Simulation summary

* Cd4SeS3 (P-43m): DFT-r2SCAN net magnetic moment 0.00 μB per formula unit
* SrAlSbO4 (P-1): DFT-r2SCAN magnetic moment 0.00 μB/formula unit
* GeAs (germanium arsenide) (Cm): r2SCAN+D4 M_tot per f.u. 0.00 μB
* OsAgO4 (I-4): DFT-PBEsol (remark: another spin order may be lower) M_tot per f.u. 0.67 μB
* Rb2LiWCl6 (P4/mmm): r2SCAN+U+rVV10 M_tot per f.u. 0.00 μB
* ZrPtGa (P-62m): DFT-r2SCAN magnetic moment 0.00 μB/formula unit
* K2HgO2 (I4/mmm): DFT-HSE06 magnetic moment 0.00 μB per formula unit
* Ca2Mg6SnN6 (R-3): DFT-r2SCAN magnetic moment 0.00 μB/formula unit
* Cs2TlFeO4 (C2221): DFT-r2SCAN magnetic moment 0.00 μB per formula unit
* BaIn2Te4 (Cccm): DFT-HSE06 magnetic moment 0.00 μB per formula unit
* Ni3SO6 (R3): DFT (LDA) (remark: not the ground state) total magnetic moment per formula unit 6.0 μB
* BaCuHg2F8 (P-1): DFT-r2SCAN M_tot per f.u. 0.00 μB